We ran r2SCAN on hexagonal PdAlO<sub>2</sub> (space group P6<sub>3</sub>/mmc, no. 194) and found that its volume of the unit cell is 82.88 Å³, its number of atoms in the cell is 8 and its volume per atom is 10.36 Å³.

When tetragonal FeNi<sub>3</sub>Pt<sub>4</sub> (space group I4/mmm, no. 139) is calculated with EAM (force field), the cell volume V is 202.5 Å³ and the number of formula units Z is 2.

We ran PBE on orthorhombic Y<sub>2</sub>Co<sub>3</sub>P<sub>4</sub> (space group Ibam, no. 72) and found that its unit cell volume is 544.7 Å³ and its number of atoms in the cell is 36.

When orthorhombic MgCo<sub>2</sub>ZnIn<sub>4</sub> (space group Pnnm, no. 58) is calculated with r2SCAN, the cell volume is 305.9 Å³ and the number of formula units Z is 2.

When A15 V<sub>3</sub>Sn is calculated with PET-MAD-S 1.6 (machine-learned potential), the conventional cell volume is 119.7 Å³, the number of atoms in the cell is 8 and the volume per atom is 14.96 Å³.

When monoclinic SnPbScI<sub>7</sub> (space group Cm, no. 8) is calculated with rev-vdW-DF2, the cell volume is 793.6 Å³ and the number of atoms in the cell is 20.

When orthorhombic SbSBr (space group Pnma, no. 62) is calculated with PBE+D3(BJ), the volume of the conventional unit cell is 313.6 Å³ and the number of atoms in the cell is 12.

When tetragonal CeRhC<sub>2</sub> (space group P4<sub>3</sub>, no. 78) is calculated with r2SCAN, the cell volume is 235.4 Å³, the number of formula units Z is 4 and the volume per atom is 14.71 Å³.

When tetragonal TaAg<sub>2</sub>Al<sub>3</sub> (space group P4mm, no. 99) is calculated with SOGGA11, the conventional cell volume is 104.3 Å³, the number of formula units Z is 1 and the volume per atom is 17.39 Å³.

We ran r2SCAN+rVV10 on monoclinic HfTe<sub>4</sub> (space group P2<sub>1</sub>/m, no. 11) and found that its unit cell volume (Z = 4) is 640.0 Å³.

We ran r2SCAN+D4 on Pt4AsTe2 (space group R3m) and found that its unit-cell volume (hexagonal axes, Z = 3) is 440.2 Å³.

We ran r2SCAN on hexagonal Mo<sub>3</sub>Re<sub>3</sub>Si<sub>2</sub>B (space group P-62m, no. 189) and found that its unit-cell volume is 119.4 Å³, its number of formula units Z is 1 and its volume per atom is 13.27 Å³.

When triclinic Hg<sub>3</sub>OCl (space group P-1, no. 2) is calculated with r2SCAN+rVV10, the conventional cell volume (10 atoms) is 233.0 Å³.

We ran PBEsol on rhombohedral BaSrZr<sub>2</sub>O<sub>6</sub> (space group R3m, no. 160) and found that its unit-cell volume (hexagonal axes) is 433.6 Å³, its number of formula units Z is 3 and its volume per atom is 14.45 Å³.

When rhombohedral SrAg<sub>2</sub>Au (space group R3m, no. 160) is calculated with vdW-DF-cx, the volume of the unit cell (hexagonal axes) is 288.1 Å³, the number of atoms in the cell is 12 and the volume per atom is 24.00 Å³.

We ran TPSS on orthorhombic TiGe<sub>2</sub> (space group Pnma, no. 62) and found that its cell volume (12 atoms) is 195.6 Å³.